DFT results

DFT (r2SCAN) run on AlCu3O6 (space group R-3m) finished: density ρ = 4.00 g cm⁻³, E_compound − E_competing phases = 147 meV atom⁻¹, cohesive energy E_c = 4.38 eV per atom
r²SCAN+rVV10 run on Ge24Se46S30 glass (remark: a learned potential made the glass) finished: density ρ = 3.522 g cm⁻³, Young's modulus (Y) = 13.0 GPa, mean coordination number ⟨r⟩ = 2.48, average bond length = 2.305 Å, E_form = -0.158 eV per atom
r²SCAN+rVV10 run on 86.5SiO2-8.1Na2O-5.4ZnO glass (mol%) (remark: a learned potential made the glass) finished: density ρ = 2.424 g cm⁻³, Young's modulus (Y) = 59.672 GPa, ⟨CN_cation⟩ = 4.188, average bond length = 1.796 Å, E_form = -2.862 eV per atom
r²SCAN+rVV10 run on Bi15Cl15O16Po2 (space group P4mm) finished: density ρ = 7.84 g cm⁻³, E_compound − E_competing phases = 41 meV atom⁻¹, cohesive energy E_c = 3.66 eV per atom
r²SCAN+rVV10 run on Cs2Cu2Te4Ti (space group C222) finished: density ρ = 5.50 g cm⁻³, E_compound − E_competing phases = -59 meV atom⁻¹, cohesive energy E_c = 3.62 eV per atom
DFT (r2SCAN) run on Ba5Cd3Zn3 (space group P-6m2) finished: density ρ = 5.438 g cm⁻³, average nearest-neighbor distance ⟨d_NN⟩ = 3.175 Å, cell parameter a = 6.174 Å, c-axis lattice parameter = 11.29 Å, mean nearest-neighbour (NN) distance of zinc for a coordination number of 3 = 2.635 Å, mean nearest-neighbour (NN) distance of cadmium for a coordination number of 3 = 3.044 Å
DFT (r2SCAN) run on Ag20Au15Ga (space group Pmm2) finished: density ρ = 13.79 g cm⁻³, E_compound − E_competing phases = 20 meV atom⁻¹, cohesive energy E_c = 3.16 eV per atom, total DOS at the Fermi energy = 0.28 per eV per atom
r²SCAN+rVV10 run on amorphous Si22Ge20Te58 (remark: a learned potential made the glass) finished: density ρ = 4.73 g cm⁻³
r²SCAN+rVV10 run on GeSTe (space group Cc) finished: density ρ = 4.40 g cm⁻³, E_compound − E_competing phases = 39 meV atom⁻¹, cohesive energy E_c = 3.40 eV per atom [observed: GeSTe (α): density = 5.1 g/cm³]
DFT (PBEsol) run on GeNi7 (space group Fm-3m) finished: density ρ = 9.41 g cm⁻³, E_compound − E_competing phases = 21 meV atom⁻¹, total DOS at the Fermi energy = 1.38 per eV per atom
DFT (r2SCAN) run on Hf16N16Sc7Ti (space group Fmmm) finished: density ρ = 10.27 g cm⁻³, E_compound − E_competing phases = 131 meV atom⁻¹, cohesive energy E_c = 6.86 eV per atom, total DOS at the Fermi energy = 0.42 per eV per atom
DFT (r2SCAN) run on CaCu2H6Na (space group P4/mmm) finished: density ρ = 3.69 g cm⁻³, E_compound − E_competing phases = 13 meV atom⁻¹, cohesive energy E_c = 2.75 eV per atom, total DOS at the Fermi energy = 0.10 per eV per atom
r²SCAN+rVV10 run on amorphous Al77Y23 oxide (remark: a learned potential made the glass) finished: density ρ = 3.658 g cm⁻³, Young's modulus (Y) = 131.059 GPa, ⟨CN_cation⟩ = 4.933, average bond length = 1.951 Å, E_form = -3.375 eV per atom
hybrid DFT (HSE06) run on InMg7O16V8 (space group P-1) finished: density ρ = 4.94 g cm⁻³, E_compound − E_competing phases = 141 meV atom⁻¹
r²SCAN+rVV10 run on 89.5TiO2-5.3Bi2O3-5.3WO3 glass (mol%) (remark: a learned potential made the glass) finished: density ρ = 4.83 g cm⁻³
DFT (PBEsol) run on CoInMn2 (space group F-43m), under biaxial strain of +3.6% in the (001) plane (remark: doubtful) finished: density ρ = 8.628 g cm⁻³, average nearest-neighbor distance ⟨d_NN⟩ = 2.611 Å, shortest center-to-vertex distance in the Mn coordination polyhedron = 2.611 Å, maximum first-shell Mn–neighbour separation r_max = 2.611 Å, strain perpendicular to the (001) plane = -4.048 %